First-principles data

With PET-MAD-S 1.6+D3(BJ) (machine-learned potential), we obtain for Cl6PdSr (space group R-3, rhombohedral) a bulk modulus of 29 GPa.

With DFT (PBEsol), we obtain for Al2CrNb3Si2 (space group P3m1, trigonal) a bulk modulus of 139 GPa.

Calculations on KBiCu2F8 (space group I422) with r2SCAN meta-GGA yield a bulk modulus of 64 GPa.

Calculations on LiSr2AgO4 (space group P4/mmm) with DFT-LDA yield a bulk modulus of 107 GPa.

Calculations on TaNbSn (space group I4mm) with PET-MAD-S 1.6 (machine-learned potential) yield a bulk modulus of 159 GPa.

Calculations on Mn2NbTi (space group Fm-3m, cubic) with r2SCAN meta-GGA yield a bulk modulus of 185 GPa.

Calculations on K2S3SeTa2 (space group P3m1, trigonal) with DFT (PBEsol) yield a bulk modulus of 77 GPa.

Calculations on AuLa2N (space group Cmcm, orthorhombic) with r2SCAN meta-GGA yield a bulk modulus of 85 GPa.